BiFeOTe2 [#1] by r2SCAN => stiffness coefficient c11 56.6 GPa, stiffness coefficient c12 18.0 GPa, stiffness coefficient c13 23.3 GPa, stiffness coefficient c22 91.0 GPa, stiffness coefficient c23 20.2 GPa, stiffness coefficient c33 37.8 GPa
Ni4Sn2Y [#140] by r2SCAN => volume-specific absorption cross-section σ_abs/V of a small sphere in H₂O (400–700 nm) 17 μm²/μm³, volume-specific absorption cross-section σ_abs/V of a small sphere in H₂O (700–1350 nm) 6.5 μm²/μm³